Calculations on hexagonal Ga$_2$Pd$_3$Sr in P6/mmm with r2SCAN yield a C11 of 169 GPa, a C12 of 64.7 GPa, a C13 of 79.8 GPa, a C33 of 222 GPa and a C44 of 51.1 GPa.
With r2SCAN, we obtain for rhombohedral Hf$_3$O in R$\bar{3}$c (remark: metallic, and in good metals electrons carry most of the heat) an electronic thermal conductivity from the Wiedemann–Franz law at 300 K of 15 W m⁻¹ K⁻¹, a B/G ratio of 1.87, a P-wave velocity V$_P$ of 4.50 km/s, a sound velocity v$_T$ (shear mode) of 2.52 km/s, a mean sound speed of 2.80 km/s, a Debye temperature T$_D$ of 323 K and a minimum lattice thermal conductivity of 0.80 W m⁻¹ K⁻¹.
With r2SCAN, we obtain for In2WO6 in P2/c a W-site V$_{zz}$ of 24.0 ×10²¹ V/m² and a W-site field-gradient asymmetry parameter of 0.53.
Calculations on monoclinic BiBr$_2$Cl in C2/m with r²SCAN shifted to the HSE06 gap + SOC yield a long-wavelength index of refraction of 2.28, an ε$_∞$ of 5.18, a refractive index at 589 nm of 2.48, a birefringence in the long-wavelength limit of 0.153, a birefringence at 589 nm of 0.228 and an Abbe number (ν$_d$) of 6.4.
Calculations on orthorhombic AuCa$_4$ in Fdd2 with r2SCAN yield a luminous transmittance of a 10 nm thick film of 59 %, a width of the hyperbolic region of 0.00 eV and an average interband dielectric loss factor ε″ over the 800–2500 nm band of 29.
With r2SCAN, we obtain for monoclinic AgCuAsP$_3$ in P2$_1$ (temperature: 600, doping: 19) a N$_v$*K* for 10¹⁹ electrons/cm³ at T = 600 K of 2.3, a ratio of the maximum n-type power factor along the best axis to the worst-axis power factor at the same carrier concentration and 600 K of 1.8, a Fermi surface complexity factor at a hole concentration of 10¹⁹ cm⁻³ and 600 K of 6.3 and a peak σS² along the most favourable axis relative to σS² along the least favourable axis at equal p-type doping (600 K) of 2.7.
With r2SCAN, we obtain for tetragonal GaCo$_4$Fe$_2$Si in P4/mmm a computed energy band gap of 0.00 eV.
Calculations on Ir2MnGa in Fm-3m with r2SCAN (remark: metallic, and in good metals electrons carry most of the heat) yield an electronic thermal conductivity at 300 K from the Wiedemann–Franz law (PBEsol) of 25 W m⁻¹ K⁻¹, a B/G ratio of 2.56, a P-wave velocity V$_P$ of 4.87 km/s, a sound velocity v$_T$ (shear mode) of 2.47 km/s, a mean sound speed of 2.77 km/s, a Debye temperature T$_D$ of 343 K and a minimum lattice thermal conductivity of 0.95 W m⁻¹ K⁻¹.
With r²SCAN+rVV10, we obtain for monoclinic Y$_2$PbTe$_4$ in C2/m an average volume per atom of 36.0 A^3/atom.
Calculations on trigonal Cu$_2$RhMg$_3$ in P$\bar{3}$m1 with r2SCAN yield a compression modulus of 92 GPa.
Calculations on cubic CuAu$_7$ in Fm$\bar{3}$m with HSE06 yield a min. optical phonon freq. at Γ (imag. as negative) of 44.47 1/cm.
With r2SCAN, we obtain for Cs2LiGaF6 in P-3m1 an energy above the ground-state hull of 0.0 meV/atom, an atomization energy per atom of 4.19 eV atom⁻¹ and a density ρ of 4.47 g/cm³.
Calculations on La2Ni2Au in Cmmm with LDA yield a N(E) within ~0.4 eV of E$_F$ of 0.785 states/eV per atom.
With r²SCAN+D3(BJ), we obtain for a neutral zirconium vacancy defect (Vac$_\text{Zr}$) in tetragonal Pd$_2$ZrSr in P4/mmm (supercell of 32 atoms) a N(E) within ~0.4 eV of E$_F$ of 0.574 states/eV per atom.
Calculations on orthorhombic InTi$_3$O in Cmcm with r2SCAN yield a N(E) within ~0.2 eV of E$_F$ of 0.562 states/eV per atom.
Calculations on holes in orthorhombic Ge$_2$SiS$_6$ in Ibam with HSE06 + SOC yield a maximum S²σ/τ at 300 K of 6.9 ×10¹⁰ W/(m K² s), a maximum S²σ/τ at 600 K of 17 ×10¹⁰ W/(m K² s) and a maximum S²σ/τ at 900 K of 23 ×10¹⁰ W/(m K² s).